{"compound": "SnPt9Zr2", "space_group": "P4/mmm", "method": "r²SCAN", "interband ε2 (0.5 eV)": 10, "interband ε2 (0.75 eV)": 14, "interband ε2 (1 eV)": 22, "interband ε2 (1.25 eV)": 43, "interband ε2 (1.5 eV)": 35, "interband ε2 (2 eV)": 35}
{"compound": "SnGe3Te4", "space_group": "Pmn21", "method": "r2SCAN + SOC", "remark": "The undoped crystal's own electrons and holes change the coefficient by 10 μV/K or more up to 10¹⁸ per cm³ at 600 K and up to 10¹⁹ at 900 K, and the second set's often at heavier doping and lower temperature too. Those values hang on the gap, and on giving electrons and holes the same relaxation time. r2SCAN usually makes a gap too narrow. HSE06 gives these bands a gap of 0.64 eV", "undoped conductivity over relaxation time (a, 300 K) [×10¹⁸ per Ω m s]": 0.00029, "undoped conductivity over relaxation time (a, 600 K) [×10¹⁸ per Ω m s]": 0.14, "undoped conductivity over relaxation time (a, 900 K) [×10¹⁸ per Ω m s]": 1.6, "undoped conductivity over relaxation time (b, 300 K) [×10¹⁸ per Ω m s]": 0.00026, "undoped conductivity over relaxation time (b, 600 K) [×10¹⁸ per Ω m s]": 0.11, "undoped conductivity over relaxation time (b, 900 K) [×10¹⁸ per Ω m s]": 1.1}
{"compound": "(001) Zn16Se15Br surface", "space_group": "Cm", "method": "PBEsol", "surface energy [J/m²]": 0.3}
{"compound": "Cu3PSe4", "space_group": "I-42m", "system": "temperature: 300", "method": "r²SCAN", "lattice thermal conductivity in its best direction at 300 K by the Boltzmann equation in r2SCAN [W/(m K)]": 3.41, "mean lattice thermal conductivity with one isotope of each element at 300 K by the Boltzmann equation in r2SCAN [W/(m K)]": 3.36, "share of the heat-carrying phonons' scattering that is by four-phonon collisions at 300 K by the Boltzmann equation in r2SCAN [%]": 15.9, "free path beyond which half of the heat is carried at 300 K by the Boltzmann equation in r2SCAN [nm]": 99.0, "lattice thermal conductivity along a at 300 K by the Boltzmann equation in r2SCAN [W/(m K)]": 3.41, "lattice thermal conductivity along b at 300 K by the Boltzmann equation in r2SCAN [W/(m K)]": 3.41}
{"compound": "Heusler SnTiCo2", "space_group": "Fm-3m", "system": "neutral Sn-site vacancy, in the tin-rich limit", "method": "r²SCAN", "remark": "ends as Co on Sn's site beside a vacancy of Co", "unrelaxed formation energy [eV]": 4.39, "change of net moment [μB]": 2}
{"compound": "tetragonal TaMoN(001) on hexagonal CdSe(10-10)", "method": "r2SCAN+rVV10", "remark": "this method failed a lab check: work of separation", "work of separation [J/m²]": 0.79}
{"compound": "Ti9ScN9", "space_group": "P-1", "method": "r²SCAN", "density [g/cm³]": 5.19, "energy above competing phases [meV/atom]": 18, "cohesive energy [eV/atom]": 6.60, "states at Fermi level [per eV per atom]": 0.40}
{"compound": "Pb2Tl2KCs", "space_group": "P4mm", "method": "HISS", "elastic constant C44 [GPa]": 5.27, "Poisson's ratio (Hill average)": 0.261, "longitudinal speed of sound in a polycrystal [km/s]": 1.865, "transverse speed of sound in a polycrystal [km/s]": 1.060, "elastic Debye temperature [K]": 102.8}